Simulation summary

With r2SCAN, we obtain for In1 S1 Sc1 Se1 (R3m) a largest Pockels coefficient of 22.6 pm/V, a largest n3r of 764 pm/V and a largest n3r over the permittivity along the field of 15.5 pm/V.
Calculations on La2O2(SeO3) (Pc) with r2SCAN yield a largest Pockels coefficient of 2.59 pm/V, a largest n3r of 18.3 pm/V and a largest n3r over the permittivity along the field of 0.98 pm/V.